Within PBE+D3(BJ), ZrI$_4$ (zirconium tetraiodide) [P2/c] is found to have a unit-cell volume (10 atoms) of 397.3 Å³. Within SevenNet-l3i5 (machine-learned potential), InMnVBr$_6$ [P312] is found to have a unit-cell volume (9 atoms) of 284.8 Å³. Zr$_2$InC [Cm] was studied in HSE, where its unit-cell volume (8 atoms) equals 145.9 Å³. Pd$_3$Sn$_2$As [Cmc2$_1$] was studied in r²SCAN, where its unit-cell volume equals 454.8 Å³, its number of atoms in the cell equals 24 and its volume per atom equals 18.95 Å³. Within r²SCAN, Mg3TcN4 [Pmn21] is found to have a unit-cell volume of 203.5 Å³ and a number of atoms in the cell of 16. GeSi$_{11}$ [P31m] was studied in r²SCAN, where its unit-cell volume (Z = 1) equals 243.6 Å³. BaGa$_4$Se$_7$ (BGSe) [Pc] was studied in r2SCAN-L, where its unit-cell volume equals 650.2 Å³ and its number of formula units Z equals 2. Li$_2$InScSSe$_3$ [P1] was studied in r²SCAN, where its unit-cell volume equals 203.5 Å³ and its number of atoms in the cell equals 8. Bi2Ti2O7 [C2/m] was studied in SevenNet-0 (machine-learned potential), where its unit-cell volume equals 350.4 Å³, its number of atoms in the cell equals 22 and its volume per atom equals 15.93 Å³. Sr$_2$NbO$_4$ [I4/mmm] was studied in GGA-PBEsol, where its unit-cell volume (Z = 2) equals 200.7 Å³ and its volume per atom equals 14.34 Å³. LiTlTeS3 [Cmcm] was studied in r²SCAN, where its unit-cell volume (24 atoms) equals 557.8 Å³ and its volume per atom equals 23.24 Å³. Within MACE-MPA-0 (machine-learned potential), ZnAl$_5$ [P2/m] is found to have a unit-cell volume (6 atoms) of 97.93 Å³ and a volume per atom of 16.32 Å³. Within GGA-PBEsol, AgCu$_2$Cl$_3$ [I$\bar{4}$m2] is found to have a unit-cell volume of 246.4 Å³ and a number of atoms in the cell of 12. Within PET-OMat-S (machine-learned potential), VAu7 [Fm-3m] is found to have a unit-cell volume of 567.6 Å³ and a number of formula units Z of 4. MgZnHf2O6 [R3] was studied in GGA-PBEsol, where its unit-cell volume (hexagonal axes) equals 343.2 Å³ and its number of atoms in the cell equals 30. Within HISS, rock-salt gallium telluride [Fm$\bar{3}$m] is found to have a unit-cell volume (8 atoms) of 199.1 Å³ and a volume per atom of 24.89 Å³.